formula & symmetry & case & method & result & lab value \\
\hline
SrMg$_{2}$P$_{2}$O$_{8}$ & P$\bar{3}$ & - & MACE-MPA-0 (machine-learned potential) & V/N 14.8 Å^3/atom & - \\
BaRh$_{2}$Ge$_{4}$S$_{6}$ & Pbca & - & DFT-r2SCAN & hull distance 13 meV per atom; cohesive energy (E$_{coh}$) 4.43 eV atom⁻¹; crystal density 5.27 g/cm3 & BaRh2Ge4S6 (orthorhombic): density 5.36 g/cm³ (calculated from X-ray cell) \\
BiCuSe2 & Pnma & (102) surface, ending in Se over 2 Cu, from the bulk band edges & r²SCAN+rVV10 & surface electron affinity 4.34 eV & - \\
TiMo$_{3}$W$_{2}$PtAl & Pm & - & EAM (force field) & K$_{0}$ 242 GPa & - \\